DFT results

MgSiPAs (space group I212121, no. 24) by hybrid DFT (HSE06) -> hole effective mass (harmonic mean over directions) 0.308 m0
ZnCdAl2I8 (space group P1) by DFT (LDA) (remark: doubtful) -> hole effective mass (harmonic mean over directions) 1.747 m0
LaFBr2 (space group R3m) by vdW-DF3-opt1 -> hole effective mass (harmonic mean over directions) 1.058 m0
Al3In2As2Sb3 (space group Imm2, no. 44) by DFT (r2SCAN) -> hole effective mass (harmonic mean over directions) 0.165 m0